First-principles data

* NbP2Ti (Imm2, no. 44): DFT (PBE) unit-cell volume (Z = 2) 126.3 Å³, volume per atom 15.79 Å³
* LaAgZnAs2 (P3m1): r2SCAN+rVV10 unit-cell volume 112.4 Å³, number of atoms in the cell 5, volume per atom 22.48 Å³